1. Tl₂PdS₂ (Cmc2₁): DFT (r2SCAN) cell volume (20 atoms) 496.5 Å³, volume per atom 24.83 Å³
2. Ta₃Ga₂N (P4₁32): DFT (r2SCAN) cell volume V 340.1 Å³, number of atoms in the cell 24
3. LaMnSi₂ (Cmcm): DFT (r2SCAN) volume of the conventional unit cell 315.4 Å³, number of formula units Z 4
4. Ag₆In (C2/m): MACE-MPA-0 (machine-learned potential) unit cell volume 259.9 Å³, number of atoms in the cell 14
5. Mg₄Pd₅Cu (P4/mmm): DFT (r2SCAN) cell volume 151.2 Å³, number of atoms in the cell 10
6. Rh2BiSb (Pmn21): DFT (r2SCAN) conventional cell volume 156.6 Å³, number of formula units Z 2, volume per atom 19.57 Å³
7. SrAg₂SiS₄ (I222): DFT (r2SCAN) volume of the unit cell 351.8 Å³, number of atoms in the cell 16
8. Sr₂Ag₂In (P4/mbm): DFT (r2SCAN) unit-cell volume (Z = 2) 288.3 Å³, volume per atom 28.83 Å³